DFT results

formula	symmetry	theory	result
VW3Mo4	Pmmm	r²SCAN	volume of the unit cell 123.6 Å³; number of formula units Z 1
trigonal Cu2ScCaGe2	P-3m1	MACE-MPA-0 (machine-learned potential)	volume of the unit cell 111.6 Å³; number of atoms in the cell 6
monoclinic CoGeS3	Cc	r²SCAN	volume of the unit cell (20 atoms) 424.0 Å³
rhombohedral MoLi3O3F3	R3	PBEsol	volume of the unit cell (hexagonal axes, 30 atoms) 306.3 Å³; volume per atom 10.21 Å³